Calculations on CsAcCoO$_{4}$ (space group P2$_{1}$/m) with r²SCAN+U yield a net moment of 0.00 μB/formula unit.
With r²SCAN+rVV10, we obtain for AgTaSb$_{2}$Te$_{6}$ (space group P$\bar{3}$) (remark: the magnetic order is undecided) a net moment of 0.00 μB/formula unit.
With vdW-DF3-opt2, we obtain for Gd(NO3)(OH)2 (space group P21) (remark: in its own antiferromagnetic order) a net moment of 0.00 μB/formula unit.
Calculations on MgAu3Al5 (space group C2/c) with r2SCAN yield a net moment of 0.00 μB/formula unit.
Calculations on LuCu$_{5}$S$_{4}$ (space group Pm) with r2SCAN yield a net moment of 0.00 μB/formula unit.
With r2SCAN, we obtain for Sr$_{2}$Ag$_{5}$Cd$_{5}$ (space group Pmmm) a net moment of 0.00 μB/formula unit.
With r2SCAN, we obtain for Zr$_{2}$TcIn (space group Fm$\bar{3}$m) a net moment of 0.00 μB/formula unit.
With r2SCAN, we obtain for Ti$_{3}$Be$_{7}$Si$_{2}$ (space group C2) a net moment of 0.00 μB/formula unit.
With PBEsol+SOC, we obtain for Ti$_{3}$RhCo$_{8}$ (space group P2/m) (remark: another spin order may be lower) a net moment of 7.68 μB/formula unit.
With r2SCAN, we obtain for Y$_{2}$Co$_{6}$Al$_{3}$B (space group P$\bar{6}$m2) (remark: doubtful; another spin order may be lower) a net moment of 3.79 μB/formula unit.
Calculations on beta-Cu$_{2}$P$_{2}$O$_{7}$ with vdW-DF3-opt2 yield a net moment of 0.00 μB/formula unit.
With r2SCAN, we obtain for NbN$_{2}$ (space group P$\bar{6}$m2) a net moment of 0.00 μB/formula unit.
Calculations on TlInMnSnI$_{6}$ (space group R3) with LDA (remark: another spin order may be lower) yield a net moment of 5.0 μB/formula unit.
Calculations on Mg$_{2}$CoSn (space group P6$_{3}$/mmc) with r2SCAN yield a net moment of 0.00 μB/formula unit.
With r2SCAN, we obtain for YMnPdGe$_{2}$ (space group I$\bar{4}$m2) (remark: another spin order may be lower) a net moment of 4.01 μB/formula unit.
Calculations on Ca$_{2}$CdP$_{2}$ (space group Cmc2$_{1}$) with PBE yield a net moment of 0.00 μB/formula unit.
Calculations on SrCeN$_{2}$ (space group R3m) with r2SCAN (remark: the magnetic order is undecided) yield a net moment of 0.1 μB/formula unit.
Calculations on Cu2CdSnSe3S (space group Cm) with r2SCAN yield a net moment of 0.00 μB/formula unit.
With r²SCAN+rVV10, we obtain for Cs$_{2}$Th$_{2}$As$_{3}$ (space group R$\bar{3}$m) a net moment of 0.00 μB/formula unit.
With r2SCAN, we obtain for ErW$_{7}$Ir$_{2}$ (space group P4/mmm) (remark: 4f moments left out) a net moment of 0.00 μB/formula unit.
With HSE06, we obtain for BiInSe2 (space group R-3m) a net moment of 0.00 μB/formula unit.
With r2SCAN, we obtain for VN (space group P6$_{3}$mc) a net moment of 0.00 μB/formula unit.
Calculations on Li$_{5}$Mo$_{3}$Ir$_{7}$ (space group P3m1) with PBE yield a net moment of 0.00 μB/formula unit.
With r²SCAN+U, we obtain for Sr$_{5}$Mn$_{4}$O$_{10}$(CO$_{3}$) (space group Pm) a net moment of 0.00 μB/formula unit.
Calculations on TbZn$_{3}$ (space group Pnma) with r2SCAN (remark: another spin order may be lower) yield a net moment of 6.35 μB/formula unit.
With r2SCAN, we obtain for WMo$_{3}$ (space group Fm$\bar{3}$m) a net moment of 0.00 μB/formula unit.
Calculations on Cu6TaNbTe8 (space group P-4m2) with r2SCAN yield a net moment of 0.00 μB/formula unit.
With PBE, we obtain for Li4Y3Mg2Si5 (space group Immm) a net moment of 0.00 μB/formula unit.
Calculations on Bi$_{10}$Se$_{3}$ (space group R$\bar{3}$m) with r²SCAN+rVV10 yield a net moment of 0.00 μB/formula unit.
Calculations on Th$_{4}$Ge$_{3}$ (space group Pm$\bar{3}$m) with r2SCAN yield a net moment of 0.00 μB/formula unit.
Calculations on UNi$_{5}$Al$_{2}$ (space group I4/mmm) with PBEsol (remark: another spin order may be lower) yield a net moment of 1.16 μB/formula unit.
With r2SCAN, we obtain for Fe2CoRu (space group Fm-3m) a net moment of 8.99 μB/formula unit.